DFT results

## Sc₃NiRu₂Ga₃ [P6̄2m], 99Ru Mössbauer spectrum
r2SCAN results
Ru Mössbauer isomer shift with respect to ruthenium metal: -0.04 mm/s
Ru quadrupole interaction eQV_zz: 0.38 mm/s
principal component of the electric field gradient at the ruthenium site: 4.94 ×10²¹ V/m²
η of the EFG at Ru: 0.00

## YRuGeSi [P2₁/m], 99Ru Mössbauer spectrum
r2SCAN results
Ru Mössbauer isomer shift with respect to ruthenium metal: -0.27 mm/s
Ru quadrupole interaction eQV_zz: -0.26 mm/s
principal component of the electric field gradient at the ruthenium site: -3.29 ×10²¹ V/m²
η of the EFG at Ru: 0.36

## Nb₆Mn₅Ru [Immm], 99Ru Mössbauer spectrum
r2SCAN results
Ru Mössbauer isomer shift with respect to ruthenium metal: 0.19 mm/s
Ru quadrupole interaction eQV_zz: 0.07 mm/s
principal component of the electric field gradient at the ruthenium site: 0.95 ×10²¹ V/m²
η of the EFG at Ru: 0.86

## Sc₄RuIn [C2/c], 99Ru Mössbauer spectrum
r2SCAN results
Ru Mössbauer isomer shift with respect to ruthenium metal: 0.30 mm/s
Ru quadrupole interaction eQV_zz: 1.03 mm/s
principal component of the electric field gradient at the ruthenium site: 13.3 ×10²¹ V/m²
η of the EFG at Ru: 0.88

## BaRuIrB₂ [I4̄m2], 99Ru Mössbauer spectrum
r2SCAN results
Ru Mössbauer isomer shift with respect to ruthenium metal: -0.21 mm/s
Ru quadrupole interaction eQV_zz: 0.94 mm/s
principal component of the electric field gradient at the ruthenium site: 12.2 ×10²¹ V/m²
η of the EFG at Ru: 0.00

## TiTa₆Ru₂ [C2/m], 99Ru Mössbauer spectrum
r2SCAN results
Ru Mössbauer isomer shift with respect to ruthenium metal: 0.01 mm/s
Ru quadrupole interaction eQV_zz: 0.46 mm/s
principal component of the electric field gradient at the ruthenium site: 6.00 ×10²¹ V/m²
η of the EFG at Ru: 0.17

## La₅RuSi₂ [Pbam], 99Ru Mössbauer spectrum
r2SCAN results
Ru Mössbauer isomer shift with respect to ruthenium metal: 0.30 mm/s
Ru quadrupole interaction eQV_zz: 1.02 mm/s
principal component of the electric field gradient at the ruthenium site: 13.1 ×10²¹ V/m²
η of the EFG at Ru: 0.71

## Ba₃Ru(CN)₃ [P6₃/m], 99Ru Mössbauer spectrum
r2SCAN results
Ru Mössbauer isomer shift with respect to ruthenium metal: -0.04 mm/s
Ru quadrupole interaction eQV_zz: 2.10 mm/s
principal component of the electric field gradient at the ruthenium site: 27.1 ×10²¹ V/m²
η of the EFG at Ru: 0.00

## Y₂RuSn₂ [C2/m], 99Ru Mössbauer spectrum
r2SCAN results
Ru Mössbauer isomer shift with respect to ruthenium metal: -0.35 mm/s
Ru quadrupole interaction eQV_zz: 0.46 mm/s
principal component of the electric field gradient at the ruthenium site: 5.98 ×10²¹ V/m²
η of the EFG at Ru: 0.04

## K₃Li₂RuF₉ [P3̄m1], 99Ru Mössbauer spectrum
r2SCAN results
Ru Mössbauer isomer shift with respect to ruthenium metal: -0.32 mm/s
Ru quadrupole interaction eQV_zz: -1.96 mm/s
principal component of the electric field gradient at the ruthenium site: -25.3 ×10²¹ V/m²
η of the EFG at Ru: 0.00

## ScHfRuRh [P4mm], 99Ru Mössbauer spectrum
r2SCAN results
Ru Mössbauer isomer shift with respect to ruthenium metal: -0.09 mm/s
Ru quadrupole interaction eQV_zz: 0.18 mm/s
principal component of the electric field gradient at the ruthenium site: 2.30 ×10²¹ V/m²
η of the EFG at Ru: 0.00

## ScHfFeRu [P4mm], 99Ru Mössbauer spectrum
r2SCAN results
Ru Mössbauer isomer shift with respect to ruthenium metal: -0.06 mm/s
η of the EFG at Ru: 0.00